Calculated properties

compound	space group	functional	pressure coefficient of the highest-frequency mode [cm-1/GPa]	mode Grüneisen parameter γ of the highest optical phonon	lowest mode Grüneisen parameter γi, excluding modes below 50 cm-1	elastic bulk modulus [GPa]
cubic Mg3Ir3Si8 (magnesium iridium silicide)	F-43m, cubic	r2SCAN meta-GGA	4.7	1.44	0.5	138
chalcopyrite AgAlS2	I-42d, tetragonal	r2SCAN meta-GGA	9.2	1.46	0.58	70
tetragonal CuZn2GaTe4 (copper zinc gallium telluride)	I-42m, tetragonal	r2SCAN+rVV10	5.3	1.43	-1.5	55
Cd2BeO3	Cmc21	r2SCAN meta-GGA	8.8	1.59	-1.1	138
trigonal InGaVF6 (indium gallium vanadium fluoride)	P312, trigonal	r2SCAN+U	4.6	0.33	-1.0	37
SmAuSn	P63mc	r2SCAN meta-GGA	3.7	2.00	1.4	82
NP-LaPtSn	-	r2SCAN meta-GGA	2.9	1.62	1.6	98
tetragonal Ag2MgGeS4	I-4, tetragonal	r2SCAN meta-GGA	8.3	1.34	0.51	61